First-principles data

With PBEsol, we obtain for Au4Ga [I-42m] a cell volume (Z = 2) of 182.8 Å³.

With r2SCAN+rVV10, we obtain for VCo [Cmmm] a unit-cell volume of 45.28 Å³, a number of formula units Z of 2 and a volume per atom of 11.32 Å³.

Calculations on MnRuSn4 [I422] with PBE yield a volume of the conventional unit cell (12 atoms) of 241.3 Å³ and a volume per atom of 20.11 Å³.

With LDA, we obtain for InB4N4P [R3m] a cell volume V (hexagonal axes, 30 atoms) of 252.9 Å³.

Calculations on B20-type RhGe with PBEsol yield a cell volume V of 115.0 Å³, a number of formula units Z of 4 and a volume per atom of 14.38 Å³.

With PBEsol, we obtain for Cd3HgS4 [Cm] a unit cell volume of 397.8 Å³ and a number of formula units Z of 2.

With r²SCAN, we obtain for HfSO5 [Pnma] a unit cell volume of 443.6 Å³ and a number of formula units Z of 4.

With r²SCAN, we obtain for YbNi2O4 [C2/m] a unit-cell volume of 155.7 Å³ and a number of formula units Z of 2.

With TM, we obtain for AgAu4Sn [F-43m] a cell volume of 460.2 Å³ and a number of atoms in the cell of 24.

Calculations on LiCo8O16 [P-1] with r2SCAN+U+rVV10 yield a conventional cell volume of 247.8 Å³ and a number of formula units Z of 1.

Calculations on tetragonal BaWO4 with PBEsol yield a volume of the unit cell of 394.4 Å³ and a number of atoms in the cell of 24.

With r²SCAN, we obtain for CaZrO3 [P4mm] a volume of the unit cell of 70.95 Å³ and a number of atoms in the cell of 5.

With optB86b-vdW, we obtain for GeS [P21/m] a conventional cell volume (8 atoms) of 167.0 Å³.

Calculations on ReGa2Sn [P42/mnm] with PBE yield a unit cell volume of 325.8 Å³ and a number of formula units Z of 4.

Calculations on RbGa3 [I-4m2] with SevenNet-0+D3(BJ) (machine-learned potential) yield a cell volume (Z = 6) of 596.2 Å³.

Calculations on BaB2Se6 [Cmce] with r²SCAN yield a conventional cell volume (36 atoms) of 924.8 Å³.

Calculations on KSr2RuO5 [Immm] with SevenNet-l3i5 (machine-learned potential) (remark: not the ground state) yield a cell volume (Z = 2) of 281.1 Å³ and a volume per atom of 15.62 Å³.

With PBEsol, we obtain for BaEuCu2Ga4 [Amm2] a volume of the unit cell of 329.6 Å³ and a number of formula units Z of 2.

With r2SCAN+rVV10, we obtain for Sr3Cu2Zn2P4 [P-3m1] a volume of the unit cell (11 atoms) of 223.7 Å³.

Calculations on Pd3Sb [Pmma] with r²SCAN yield a unit cell volume (16 atoms) of 259.7 Å³ and a volume per atom of 16.23 Å³.

With HSE06, we obtain for NaLi3Ti4Ir4Sn4 [P-43m] a unit cell volume (16 atoms) of 249.2 Å³ and a volume per atom of 15.57 Å³.

With SevenNet-l3i5 (machine-learned potential), we obtain for HfTi3N4 [P4/mmm] a unit cell volume of 81.79 Å³ and a number of formula units Z of 1.

With PBEsol, we obtain for FeCoAl4O8 [F-43m] (remark: not the ground state) a conventional cell volume (56 atoms) of 533.2 Å³.

Calculations on ZnBeS2 [F-43m] with r²SCAN yield a conventional cell volume (Z = 16) of 1087 Å³.

With r²SCAN, we obtain for Th3InN [Pm-3m] a unit cell volume of 125.5 Å³ and a number of formula units Z of 1.

Calculations on AuSn3 [Pm-3m] with PET-OMAD-S (machine-learned potential) yield a cell volume V (Z = 1) of 94.67 Å³.

With r2SCAN+D3(BJ), we obtain for RuSe4 [C2/m] a volume of the conventional unit cell (10 atoms) of 211.5 Å³.

With r²SCAN, we obtain for CoCuAl4O8 [F-43m] a unit-cell volume (56 atoms) of 527.9 Å³.

With SevenNet-0 (machine-learned potential), we obtain for Ti2GaC MAX phase [P63/mmc] a unit-cell volume (Z = 2) of 110.4 Å³.

With sX-LDA, we obtain for PH3 [Ama2] a conventional cell volume of 194.7 Å³ and a number of atoms in the cell of 16.

With optB88-vdW, we obtain for SbTaBi2F2 [P-6m2] a unit cell volume (Z = 1) of 125.2 Å³.

With r²SCAN, we obtain for Ca6ZnGa [I4/mmm] a unit cell volume (16 atoms) of 531.7 Å³ and a volume per atom of 33.23 Å³.